First-principles data

DFT (r2SCAN) predicts that the (011) surface of LaAg2 (No. 74) (outermost layer LaAg, subsurface Ag) has a Δz of surface La (positive away from the slab center) of -0.17 Å and a Δz of surface Ag (positive away from the slab center) of -0.15 Å.